Computed values

* spinel ZnSc2S4, (311) facet: DFT (r2SCAN) surface energy 0.76 J/m²
* 2H delafossite YCuO2, (10-10) facet, terminated by CuO2 over 2 Y: DFT (r2SCAN) surface energy 0.88 J/m²
* orthorhombic HoScS3 (Pnma, no. 62), (001) facet: DFT (r2SCAN) surface energy 0.88 J/m²
* MgZn2Se3 (Cc), (13-3) surface: DFT (r2SCAN) surface energy 0.46 J/m²
* orthorhombic MnPt3Cu (Cmcm, no. 63), (110) facet, film thickness 7.6 Å: hybrid DFT (HSE06) (remark: not the ground state; doubtful: it includes the strain energy of another functional's geometry) surface energy 1.96 J/m²
* tetragonal chromium arsenide (CrAs) (P4/nmm, no. 129), (110) facet: DFT (r2SCAN) surface energy 0.70 J/m²
* Mo2Mn3Si (P63/mmc), (21-30) surface: DFT (r2SCAN) surface energy 2.26 J/m²
* cristobalite-type boron arsenate, (100) facet: DFT (r2SCAN) surface energy 0.66 J/m²
* cubic NaO3Cl (P213, no. 198), (001) facet, film thickness 9.9 Å: DFT (r2SCAN) surface energy 0.19 J/m²
* tetragonal BaLaO (P4/nmm, no. 129), (100) facet, terminated by BaLaO over BaLaO: r2SCAN+rVV10 surface energy 0.62 J/m²
* rhombohedral lithium metavanadate (LiVO3) (R3c, no. 161), (01-15) facet: r2SCAN+rVV10 surface energy 1.00 J/m²
* dolomite-type barium titanium borate (R-3, no. 148), (10-14) facet: DFT (r2SCAN) surface energy 0.63 J/m²
* Tl5F3Br2 (C2/m), (010) surface, 4.3 Å film: hybrid DFT (HSE06) (remark: doubtful: it includes the strain energy of another functional's geometry) surface energy 0.04 J/m²
* cubic Fe2Pt (Fd-3m, no. 227), (100) facet: DFT (r2SCAN) surface energy 1.90 J/m²
* rhombohedral MgSi10C10 (R3m, no. 160), (0001) facet: DFT (PBEsol) (remark: may be polar) surface energy 1.84 J/m²
* triclinic Zn5Ga16Sn3SbAs23 (P1, no. 1), (100) facet: DFT (r2SCAN) surface energy 0.69 J/m²
* cubic MgScNiCu (F-43m, no. 216), (110) facet, film thickness 6.6 Å: r2SCAN+rVV10 surface energy 1.54 J/m²
* La(CN2)F (Cmcm), (010) surface, ending in F over La, 2 N and 2 C: DFT (r2SCAN) surface energy 0.72 J/m²
* orthorhombic NaPb2S3 (Immm, no. 71), (103) facet: DFT (r2SCAN) surface energy 0.27 J/m²
* monoclinic NaHg6InSi4O4F24 (C2, no. 5), (001) facet: DFT (r2SCAN) surface energy 0.23 J/m²
* BaAs (P-62m), (10-11) surface: DFT (r2SCAN) surface energy 0.60 J/m²
* orthorhombic Au8SnS6 (Pna21, no. 33), (010) facet: DFT (r2SCAN) (remark: perhaps lowered by a distortion) surface energy 0.30 J/m²
* trigonal Ru2CoAg (P3m1, no. 156), (11-20) facet, film thickness 8.1 Å: MACE-MPA-0 (machine-learned potential) surface energy 1.80 J/m²
* hexagonal YRhIn (P-62m, no. 189), (10-10) facet, terminated by Y over Rh: DFT (r2SCAN) surface energy 1.36 J/m²